Calculated properties

## CsBr$_2$ in I4/mmm, #139
r²SCAN+rVV10 results
energy above hull: 30 meV/atom
cohesive energy: 2.64 eV/atom
density: 3.82 g/cm³

## ordered Zr$_{0.5}$Ti$_{0.5}$PdSi in R3m, #160
PET-OMat-S (machine-learned potential) results
volume: 17.9 Å³/atom